First-principles data

| crystal | space group | theory | calculated absorption onset relative to the band gap [eV] | energy at which direct absorption first reaches 10 per micrometre [eV] | absorption coefficient at 589 nm from direct transitions [per μm] | theoretical maximum power conversion efficiency of a 0.5 μm thick solar cell from direct absorption [%] |
|---|---|---|---|---|---|---|
| BaCuInP2 | C2/m | r2SCAN shifted to the HSE06 gap | 0.26 | 1.99 | 16 | 22.1 |